Calculated properties

Ta$_7$Ni in Pm-3 was studied in OFR2, where its unit cell volume (8 atoms) equals 137.2 Å³.
Th2S3 in Pnma was studied in BEEF-vdW, where its unit cell volume (Z = 4) equals 472.8 Å³ and its volume per atom equals 23.64 Å³.
Cd$_4$SeTe$_3$ in P3m1 was studied in DFT-PBE, where its unit cell volume equals 281.0 Å³, its number of atoms in the cell equals 8 and its volume per atom equals 35.12 Å³.
PuRhIrGe$_2$ in I-4m2 was studied in DFT-r2SCAN, where its unit cell volume equals 179.3 Å³ and its number of atoms in the cell equals 10.
Within DFT-PBEsol, Cr2O3 in R-3c is found to have a unit cell volume (hexagonal axes, Z = 6) of 279.4 Å³.
Swarts reagent (SbF$_3$) in Pm-3m was studied in DFT-PBE, where its unit cell volume (Z = 1) equals 86.59 Å³.
Within DFT-PBEsol, AlMoPt$_6$ in P4/mmm is found to have a unit cell volume (Z = 1) of 118.6 Å³ and a volume per atom of 14.82 Å³.
Within PET-MAD-S 1.6 (machine-learned potential), In$_3$NP$_2$ in P3m1 is found to have a unit cell volume (6 atoms) of 132.4 Å³.
Within DFT-PBEsol, Ca5MgSSe5 in Cm is found to have a unit cell volume (Z = 2) of 575.4 Å³.
Within DFT-PBE, Lu$_2$ScO$_4$Br in Cmcm is found to have a unit cell volume (32 atoms) of 503.4 Å³ and a volume per atom of 15.73 Å³.
Within DFT-PBEsol, zirconium titanate (ZrTiO$_4$) in Cm is found to have a unit cell volume of 320.3 Å³ and a number of atoms in the cell of 24.
Lu(IO$_3$)(OH)$_2$ in P1 was studied in r2SCAN+rVV10, where its unit cell volume equals 129.9 Å³ and its number of formula units Z equals 1.
Ru$_2$GeSi in P4/mmm was studied in MACE-MPA-0 (machine-learned potential), where its unit cell volume equals 52.83 Å³ and its number of formula units Z equals 1.
Within DFT-r2SCAN, SrLaGaTiO$_6$ in R3 is found to have a unit cell volume (hexagonal axes, Z = 3) of 354.6 Å³.
YbAu$_2$Si$_2$ in I4/mmm was studied in DFT-r2SCAN, where its unit cell volume equals 184.8 Å³ and its number of formula units Z equals 2.
Within r2SCAN+rVV10, CaAu2BiSb in P21/m is found to have a unit cell volume of 257.5 Å³ and a number of formula units Z of 2.